First-principles data

* orthorhombic CsPbBr3 in Pnma, -1.6% uniaxial strain along [010]: r²SCAN energy relative to the unstrained cell 0.594 meV/atom, uniaxial stress, positive in tension -0.307 GPa
* LaNi2PtB in Imma: r²SCAN field gradient Vzz (La) -5.80 ×10²¹ V/m², quadrupole coupling size (La) 28.9 MHz, highest NQR line (La) 6.19 MHz, field gradient Vzz (Ni) -3.82 ×10²¹ V/m², field gradient's asymmetry (Ni) 0.85
* Ag3 Pt7 in Amm2: r²SCAN density 17.81 g/cm³, energy above competing phases 73 meV/atom, cohesive energy 4.81 eV/atom, states at Fermi level 0.98 per eV per atom
* Mn1 Pa1 Rb1 S3 in Cmcm: r2SCAN+rVV10 calculated band gap 0.00 eV
* O8 S2 Sr1 Zn1 in P-3: RS-DDH calculated smallest direct gap 9.287 eV
* Ag8Zn2Ga in C2/m, (112) surface: r²SCAN surface energy 0.91 J/m2
* rock-salt nickel(II) oxide: revPBE (remark: in its own antiferromagnetic order) net moment 0.00 μB/atom
* Ag5 Pt1 Sc6 in Immm: r²SCAN volume 19.5 Å³/atom
* Ir1 Mg1 Nb1 Zn1 in F-43m: r2SCAN + SOC valence spin splitting 11 meV, valence spin splitting coefficient α 0.24 eV Å, conduction spin splitting 0.00 meV, conduction spin splitting coefficient α 0.06 eV Å
* vanadyl difluoride in P31: r2SCAN+U mean Bader basin volume (V) 7.0 Å³, mean Bader basin volume (O) 14.8 Å³, mean Bader basin volume (F) 13.8 Å³
* Cu1 Sc1 Y2 in Pnma: r²SCAN energy of formation -0.09 eV/atom
* Co1 Cu1 O4 Tl2 in Fddd: r2SCAN+U+rVV10 volume 19.2 Å³/atom
* Cs2 F6 K1 Rb3 in C2/m: r²SCAN electrons per atom (filled shells, F 2p) 5.8, band centre from the valence band top (filled shells, F 2p) -0.45 eV
* Au1 Cu1 Sn1 in I4/mmm: HSE06 (remark: doubtful: it includes the strain energy of another functional's geometry) energy of formation -0.10 eV/atom
* Co2Pt in Cmcm, spins up-down-up-down: r²SCAN largest spin moment on one atom 1.914 μB
* Na2LiAlH6 in R-3: r²SCAN energy of formation -0.30 eV/atom
* (10-11)-oriented Be7 Co4 Si1 Ti3 surface in R-3m: r²SCAN surface energy 2.34 J/m2
* Fm-3m MgS(100) on P2/c InTaO4(110): r2SCAN+rVV10 with HSE06 band edges valence offset (film less substrate) 2.03 eV, conduction offset (film less substrate) 0.50 eV
* Cu3 Pd1 Zn1 in C2/m: r²SCAN resistivity times mean free path along worst axis 10.0 ×10⁻¹⁶ Ω m²
* In2 Li2 Se6 Si1 in Cc, Mg-for-Li substitution (Mg_Li), Wyck. 4a, frac. coords. 0.21 0.3 0.67, most defect-favoring growth limit: r2SCAN+rVV10 with HSE06 band edges (remark: further charges may be stable) formation energy with Fermi level at valence band top (charge +1) -1.11 eV, formation energy with Fermi level at valence band top (charge -1) 3.68 eV
* Ga1 Nb6 W1 in Pm-3: r²SCAN colour CIELAB (L*) 83, colour CIELAB (a*) 1, colour CIELAB (b*) 0.00, colour CIELAB (C*) 1
* (1 0 0)-oriented Co2 Hf4 In5 surface in Pbam: r²SCAN work function 4.24 eV
* Cu4O3 in I41/amd: r²SCAN rms displacement at 298 K (Cu, c) 0.103 Å, rms displacement at 298 K (Cu, perpendicular to c) 0.108 Å, rms displacement at 298 K (O, c) 0.087 Å, rms displacement at 298 K (O, perpendicular to c) 0.103 Å
* Cu1 Mg1 O8 S2 in P21/c: r2SCAN+U volume 11.5 Å³/atom
* LaNb2Ru3 in P4/mmm: HSE06 density of states within about 0.4 eV of the Fermi level 0.446 states/eV per atom, highest zone-centre vibration of the computed cell 291.5 cm⁻¹
* Cs3 P2 in C2/c: HSE06 calculated least direct gap 0.32 eV
* La1 Ni2 Si2 in I4/mmm: r²SCAN electron phonon coupling lambda 0.46, three lowest branches share of lambda 45 %, superconducting temperature 0.73 K, superconducting temperature anisotropic 0.84 K, superconducting temperature by McMillan's formula 0.84 K, superconducting temperature by Allen and Dynes formula 0.86 K
* Mg2HgZnSe4 in I-42m, N on Se's site, in the growth that favours it most: r2SCAN+rVV10 with HSE06 band edges formation energy with Fermi level in mid gap 3.19 eV
* Ba1 Mg2 S3 in Immm: HSE06 electronic permittivity 4.57, refractive index 2.14, birefringence 0.062, reflectance below the gap 0.131, electronic polarisability 18.0 Å³ per formula unit
* (1 0 5)-oriented Co1 Cr1 Si4 Th1 Y1 surface in Pmmn: r²SCAN work function 3.92 eV
* Ge1 Mn1 O4 in P21/c: r²SCAN largest atomic moment 2.46 μB, magnetisation 0.00 T, lead of parallel spins over the best other order -33 meV per magnetic atom
* Au3 Nb2 V2 in P3m1: PET-OMat-S (machine-learned potential) (remark: not the ground state; doubtful: the cell and its end members may not have kept one structure) energy of mixing from Nb4Au3 and V4Au3 in the P6/mmm structure 10.28 meV/atom